Computed values

BaF6 (Fddd); r2SCAN meta-GGA; unit cell volume 961.0 Å³; number of atoms in the cell 56; volume per atom 17.16 Å³
Cd2SnGeN4 (No. 31); r2SCAN+rVV10; unit cell volume (16 atoms) 227.0 Å³; volume per atom 14.19 Å³
elpasolite Cs2NaBiF6 (Fm-3m); DFT (PBE); unit cell volume 814.7 Å³; number of formula units Z 4
AgCuCdGeSe4 (I-4); r2SCAN meta-GGA; unit cell volume (16 atoms) 394.8 Å³
Hf2TaMn9 (R-3m); r2SCAN meta-GGA; unit cell volume (hexagonal axes, Z = 3) 540.7 Å³
PbSi7C2Ge6 (No. 44); DFT-LDA; unit cell volume 578.4 Å³; number of formula units Z 2
Rb3Pa3UN8 (No. 166); r2SCAN meta-GGA; unit cell volume (hexagonal axes, 45 atoms) 894.6 Å³; volume per atom 19.88 Å³
Zn4S2SeTe (No. 1); PET-OMat-S (machine-learned potential); unit cell volume 185.6 Å³; number of formula units Z 1
A15 Cr3Si; BLYP; unit cell volume 95.12 Å³; number of atoms in the cell 8
Na4Br3Cl (No. 221); PET-OMAD-S (machine-learned potential); unit cell volume 201.4 Å³; number of atoms in the cell 8; volume per atom 25.18 Å³
Ag2GeTe3 (No. 9); r2SCAN+rVV10; unit cell volume (Z = 4) 732.2 Å³; volume per atom 30.51 Å³
MnTaNb (No. 156); MACE-MPA-0 (machine-learned potential); unit cell volume (3 atoms) 46.64 Å³
CaHg3 (No. 194); r2SCAN meta-GGA; unit cell volume 196.5 Å³; number of formula units Z 2; volume per atom 24.56 Å³
NaAsF4 (No. 166); r2SCAN meta-GGA; unit cell volume (hexagonal axes, 18 atoms) 223.9 Å³
bcc Pt; AM05; unit cell volume 30.21 Å³; number of atoms in the cell 2
TiNbCN (No. 123); rev-vdW-DF2; unit cell volume (Z = 1) 41.85 Å³
In2AlAsSb2 (No. 44); DFT (PBE); unit cell volume 382.3 Å³; number of formula units Z 2; volume per atom 31.86 Å³
TaPtAl2 (No. 65); r2SCAN meta-GGA; unit cell volume 123.6 Å³; number of atoms in the cell 8
zinc-blende SnGe; DFT (PBE); unit cell volume 239.4 Å³; number of formula units Z 4; volume per atom 29.92 Å³
Sn3Pt2S7Se3 (No. 156); PET-MAD-S 1.6+D3(BJ) (machine-learned potential); unit cell volume (Z = 1) 326.8 Å³; volume per atom 21.79 Å³
B6P (No. 166); r2SCAN0; unit cell volume (hexagonal axes, Z = 6) 362.5 Å³
Sn2Sb2STe4 (No. 164); DFT-LDA; unit cell volume (Z = 1) 263.1 Å³; volume per atom 29.24 Å³
Zr3In2Ga (P4/mmm); GAM; unit cell volume (6 atoms) 127.4 Å³; volume per atom 21.23 Å³
Co2Rh (No. 164); DFT (PBE); unit cell volume 36.73 Å³; number of formula units Z 1
Sn3SSe5 (No. 8); r2SCAN+rVV10; unit cell volume 466.0 Å³; number of formula units Z 2
KCd2Ge2As3 (No. 166); DFT (PBEsol); unit cell volume (hexagonal axes) 614.9 Å³; number of atoms in the cell 24
Au2HgSiSe4 (No. 121); PET-OMat-S (machine-learned potential); unit cell volume 422.3 Å³; number of formula units Z 2
InOF (No. 70); r2SCAN+rVV10; unit cell volume 600.5 Å³; number of formula units Z 16
Cu3AsS4 (No. 215); r2SCAN+D4; unit cell volume 143.5 Å³; number of atoms in the cell 8
SnO (No. 31); DFT-LDA (remark: doubtful: it relaxed to a cell whose proportions differ from the given one's by over 8%); unit cell volume 68.15 Å³; number of formula units Z 2
SrCaPdNiAs4 (No. 1); r2SCAN meta-GGA; unit cell volume 327.6 Å³; number of atoms in the cell 16
Mg2HgZn2Te5 (No. 160); r2SCAN+D3(BJ)+SOC; unit cell volume (hexagonal axes) 939.6 Å³; number of atoms in the cell 30